Calculated properties

## CaBiO3 in R3, no. 146
r2SCAN results
ε∞: 4.71
ionic dielectric constant: 13.4
n: 2.17
double refraction: 0.013
normal-incidence reflectance below the band gap: 0.136
electronic dipole polarizability: 9.78 Å³ per formula unit

## P4ON6(0 1 1) surface in Pnnm, no. 58
r2SCAN results
VBM depth below vacuum: 7.26 eV

## LiEu2Fe2N3 in C2/c
r2SCAN results
Eu 5d projected DOS at the Fermi level (states/eV per Eu atom): 0.084
Eu 4f projected DOS at the Fermi level (states/eV per Eu atom): 0.47
Fe 3d projected DOS at the Fermi level (states/eV per Fe atom): 0.069
N 2p projected DOS at the Fermi level (states/eV per N atom): 0.039

## La3Pt8In in R3m, no. 160
r2SCAN results
imaginary dielectric function ε2 (interband only) at 0.5 eV: 73
imaginary dielectric function ε2 (interband only) at 0.75 eV: 41
imaginary dielectric function ε2 (interband only) at 1 eV: 27
imaginary dielectric function ε2 (interband only) at 1.25 eV: 25
imaginary dielectric function ε2 (interband only) at 1.5 eV: 25
imaginary dielectric function ε2 (interband only) at 2 eV: 23